IrCaB in P-6m2, no. 187 by rVV10 => volume of the unit cell (3 atoms) 51.72 Å³
Cr7Rb6Te10 in Amm2, no. 38 by DFT (r2SCAN) => unit-cell volume (Z = 2) 1633 Å³, volume per atom 35.51 Å³
In4AsP3 in Cm by r2SCAN+D4 => volume of the unit cell 418.5 Å³, number of atoms in the cell 16, volume per atom 26.15 Å³
Y3IrAg2 in P-3m1 by DFT (LDA) => unit-cell volume (6 atoms) 125.3 Å³
ζ-Zn13Mn by hybrid DFT (HSE06) (remark: doubtful) => unit cell volume (Z = 2) 427.4 Å³
SnMgO2 in P4/nmm, no. 129 by r2SCAN+rVV10 => conventional cell volume (Z = 2) 135.0 Å³
Sn15TcGe8Si7Te in P1, no. 1 by DFT (r2SCAN) => cell volume 902.1 Å³, number of formula units Z 1
Pd2GeSi in P4mm, no. 99 by DFT (PBE) => cell volume 62.12 Å³, number of formula units Z 1, volume per atom 15.53 Å³
Pd3Co in I4/mmm, no. 139 by DFT (r2SCAN) => volume of the unit cell (8 atoms) 113.6 Å³, volume per atom 14.20 Å³
Ti2CoO4 in Fd-3m, no. 227 by DFT (r2SCAN) (remark: doubtful) => unit-cell volume (56 atoms) 605.4 Å³
BaSrZr2O6 in Imm2 by rigid-ion Morse (force field) => unit cell volume 290.5 Å³, number of formula units Z 2, volume per atom 14.53 Å³
ordered Hf0.5Zr0.5O2 in P-421m, no. 113 by DFT (PBEsol) => unit cell volume (12 atoms) 151.1 Å³